First-principles data

According to DFT (PBEsol), half-Heusler LiZnAs [F-43m] has a lowest optical phonon at the zone centre (negative if imaginary) of 182.5 cm⁻¹, a mean lattice thermal conductivity at 300 K of 6.533 W/(m K) and a mean lattice thermal conductivity at 300 K with a single isotope of each element of 6.699 W/(m K).
At the DFT (PBEsol) level, ordered Al0.5Sc0.25In0.25N [R-3m, #166] shows a lowest optical phonon at the zone centre (negative if imaginary) of 115.8 cm⁻¹, a mean electronic relative permittivity of 7.652, a mean lattice thermal conductivity at 300 K of 11.11 W/(m K), a lattice thermal conductivity across the c axis at 300 K of 13.23 W/(m K), a lattice thermal conductivity along the c axis at 300 K of 6.862 W/(m K) and a mean lattice thermal conductivity at 300 K with a single isotope of each element of 11.12 W/(m K).
According to DFT (PBE), ordered Mg0.5Zn0.5O [P3m1, #156] (biaxially strained by +3.6% in the (0001) plane, cell otherwise fixed) has a lowest optical phonon at the zone centre (negative if imaginary) of 135.1 cm⁻¹, a mean electronic relative permittivity of 3.928 and a long-wavelength refractive index (mean over directions) of 1.982.
At the DFT (r2SCAN) level, rock-salt TiN [Fm-3m] (-3.6% uniaxial strain along [110]) shows a lowest optical phonon at the zone centre (negative if imaginary) of 505.4 cm⁻¹.